| Compound | Symmetry | System | Theory | Remark | Result | expt. |
|---|---|---|---|---|---|---|
| FeNi4Cu2 | C2/m | - | DFT (r2SCAN) | - | bulk modulus 195 GPa | - |
| TiGaAl2 | I4/mmm | - | DFT (r2SCAN) | metallic, and in good metals electrons carry most of the heat | electronic thermal conductivity by Wiedemann Franz at 300 K 74 W/(m K); bulk over shear modulus 1.25; longitudinal sound speed 7.24 km/s; transverse sound speed 4.50 km/s; mean sound speed 4.96 km/s; Debye temperature 591 K; minimum lattice thermal conductivity 1.4 W/(m K) | - |
| Gd3C | Immm | - | DFT (PBEsol) | - | lowest optical phonon at the zone centre (negative if imaginary) 80.99 cm⁻¹ | - |
| LaBi3Te6 | P21/m | Te vacancy, site 2e at 0.12 0.25 0.48, in the growth that favours it most | r2SCAN+rVV10 with HSE06 band edges | further charges may be stable | formation energy with Fermi level at valence band top (charge +2) 0.31 eV; formation energy with Fermi level at valence band top (charge +1) 0.93 eV; formation energy with Fermi level at valence band top (charge 0) 1.14 eV | - |
| CaFe3O(PO4)3 | P21/m | - | r2SCAN+U | - | field gradient Vzz (Ca) -1.85 ×10²¹ V/m²; field gradient's asymmetry (Ca) 0.76; quadrupole coupling size (Ca) 1.82 MHz; highest NQR line (Ca) 0.367 MHz | - |
| Ia-3 Dy2O3 (110)/Fm-3m Cs2PbCl6 (110) heterostructure | - | - | r2SCAN+rVV10 with HSE06 band edges | 4f levels left out | valence offset (film less substrate) 1.43 eV; conduction offset (film less substrate) 4.50 eV | - |
| HfSi on Si(001), with segregated Te | - | - | r2SCAN with HSE06 band edges | this method failed its lab check | electron barrier 0.42 eV; hole barrier 0.70 eV | - |
| Pd3AgSb | P21/m | - | DFT (r2SCAN) | - | elastic constant (C44) 17.3 GPa; elastic constant (C55) 17.6 GPa; elastic constant (C66) 36.5 GPa; elastic constant (C15) -7.8 GPa; elastic constant (C25) 6.8 GPa; elastic constant (C35) 5.2 GPa | - |
| AgZn2InTe4(110) slab | I-4 | - | DFT (r2SCAN) | may be polar | surface energy 0.35 J/m2 | - |
| Fe3CuBi4Te4 | Pm | - | HISS | not the ground state | net magnetic moment 0.76 μB/atom | - |
| ordered Hf0.5Zr0.5Pt | Amm2 | - | DFT (r2SCAN) | - | electrons per atom (filled shells, Hf 5d) 2.9; band centre from the Fermi level (filled shells, Hf 5d) -2.94 eV; electrons per atom (filled shells, Zr 4d) 3.0; band centre from the Fermi level (filled shells, Zr 4d) -2.85 eV; electrons per atom (filled shells, Pt 5d) 8.8; band centre from the Fermi level (filled shells, Pt 5d) -4.16 eV | - |
| Zr4MnZn3 | P4/mmm | - | DFT (r2SCAN) | - | bulk modulus 101 GPa | - |
| TlP5 | Pmc21 | - | HSE06+SOC | - | undoped Seebeck coefficient (a, 900 K) 404 μV/K; undoped Seebeck coefficient (b, 900 K) -345 μV/K; undoped Seebeck coefficient (c, 900 K) -816 μV/K | - |
| Ti3Rh4Al8 | Fm-3m | - | DFT (r2SCAN) | - | electrons per atom (filled shells, Ti 3d) 2.9; band centre from the Fermi level (filled shells, Ti 3d) -1.83 eV; electrons per atom (filled shells, Rh 4d) 8.4; band centre from the Fermi level (filled shells, Rh 4d) -3.44 eV; electrons per atom (filled shells, Al 3p) 2.2; band centre from the Fermi level (filled shells, Al 3p) -3.83 eV | - |
| Pnnm OsSb2 (101)/Pm-3m BaSnO3 (100) | - | - | r2SCAN+rVV10 | - | work of separation 1.40 J/m²; shortest distance across 2.07 Å; interface dipole 0.809 eV | - |
| In0.5Al0.3125Ga0.1875P/In0.1875Al0.1875Ga0.625As on GaAs(001) | - | - | HSE06+SOC | - | hole barrier from the first layer into the second -0.635 eV; calculated first layer's gap 2.198 eV; calculated second layer's gap 1.336 eV | - |
| Mn2RhSe4 | Cm | at 300 K | DFT (r2SCAN) | metallic, and in good metals electrons carry most of the heat; the lattice part leaves out scattering by electrons, so may be too high | lattice thermal conductivity within one 100 nm grain (a) 1.1 W/(m K); lattice thermal conductivity within one 100 nm grain (b) 2.1 W/(m K); lattice thermal conductivity within one 100 nm grain (c) 1.2 W/(m K) | - |
| InV3O9 | C2/c | - | r2SCAN+rVV10 | - | volume 16.3 Å³/atom | - |
| LaSmRh4Si4 | Cmmm | - | PBEsol+DMFT | - | mass enhancement of the quasiparticles 1.043 | - |
| EuRhIn2 | Cmcm | - | DFT (r2SCAN) | metallic, and in good metals electrons carry most of the heat | bulk over shear modulus 2.75; longitudinal sound speed 3.45 km/s; transverse sound speed 1.71 km/s; mean sound speed 1.92 km/s; Debye temperature 201 K; minimum lattice thermal conductivity 0.47 W/(m K) | - |
| UNI | P4/nmm | - | r2SCAN+rVV10 | - | field gradient Vzz (N) 0.06 ×10²¹ V/m²; field gradient's asymmetry (N) 0.00; quadrupole coupling size (N) 0.031 MHz; highest NQR line (N) 0.023 MHz; field gradient Vzz (I) -2.31 ×10²¹ V/m²; field gradient's asymmetry (I) 0.00 | - |
| Cs4Mg2CdZn3Te8 | C2 | - | DFT (r2SCAN) | - | volume 36.8 Å³/atom | - |
| TaS2 | P-6m2 | - | r2SCAN+rVV10 | - | contrast of the reflectance between polarisations at 633 nm 12 points | - |
| melt-quenched amorphous Se-Ge-As-Ga (24 at.% Ge, 21 at.% As and 16 at.% Ga, balance Se) | - | - | r2SCAN with HSE06's shift | a learned potential made the glass; this method failed a lab check: Tauc gap, between like materials | calculated Tauc gap 1.022 eV | - |
| Cd2SnSiP4 | I-4 | - | hybrid DFT (HSE06) | - | calculated band gap 1.98 eV | - |
| Fe3O4 | Imma | - | r2SCAN+U, by a search for non-collinear orders | - | net moment with spins free to turn 4.00 μB per formula unit | - |
| AlP | P42/mnm | -3% biaxial strain in the (100) plane | SG4 | - | lowest optical phonon at the zone centre (negative if imaginary) 57.72 cm⁻¹; mean electronic relative permittivity 8.535; long-wavelength refractive index (mean over directions) 2.921 | unstrained AlP (F-43m): electronic permittivity 7.54, refractive index 3.03 (near the band-gap wavelength) |
| Pnma SrY2O4 (001)/Fm-3m CaO (100) heterostructure | - | - | r2SCAN+rVV10 with HSE06 band edges | - | valence offset (film less substrate) -0.298 eV; conduction offset (film less substrate) -0.309 eV | - |
| VS | P-6m2 | - | hybrid DFT (HSE06) | - | calculated band gap 0.00 eV | - |
| ordered BeTe0.5Se0.5 | I-42d | - | HSE06+D3 | - | net magnetic moment 0.00 μB/atom | - |
| BaPtO3 | Cmcm | - | hybrid DFT (HSE06) | - | density 9.324 g/cm³; mean distance to the nearest neighbour 2.160 Å; lattice constant a 3.242 Å; lattice constant b 10.87 Å; lattice constant c 7.693 Å; mean distance from the Ba site to its 8 nearest neighbours 2.686 Å | - |
| Ac2FeN3 | Immm | - | DFT (r2SCAN) | - | sizes of spin moments (with spin-orbit coupling, Fe) 2.40 μB | - |